Computed values

DFT-r2SCAN gives the Al_Pt–Pt_Al double antisite in orthorhombic Al₃Pt₅ [Pbam, #55] (charge: 0) an E_f (close antisite pair) of 1.06 eV.
DFT-r2SCAN gives the Si_Zn–Zn_Si double antisite in melilite-type ZnCa₂Si₂O₇ (charge: 0) an E_f (close antisite pair) of 1.54 eV.
DFT-r2SCAN predicts that the Al_Cu–Cu_Al double antisite in tetragonal AlCu₂Sc₃ [P4/mmm, #123] (charge: 0) has an E_f (close antisite pair) of 0.19 eV.
r²SCAN+rVV10 gives the S_Se–Se_S double antisite in monoclinic Ge₂SeS [P2₁/m, #11] (charge: 0) an E_f (close antisite pair) of -0.02 eV.
DFT-r2SCAN gives the Nb_Ti–Ti_Nb double antisite in hexagonal Nb₃TiS₆ [P6₃22, #182] (charge: 0) an E_f (close antisite pair) of 0.94 eV.
DFT-r2SCAN predicts that the Cu_Sr–Sr_Cu double antisite in orthorhombic Cu₂Sr₂O₅ [Pbam, #55] (charge: 0) (remark: ends as another defect, in which an exchanged atom lies far from the site that it was given) has an E_f (close antisite pair) of 3.71 eV.
DFT-r2SCAN gives the Sr_Ta–Ta_Sr double antisite in hexagonal Ta₄SrO₁₁ [P6₃22, #182] (charge: 0) an E_f (close antisite pair) of 4.56 eV.
r²SCAN+rVV10 gives the As_Bi–Bi_As double antisite in rhombohedral Bi₃AsTe₆ [R3m, #160] (charge: 0) an E_f (close antisite pair) of -0.21 eV.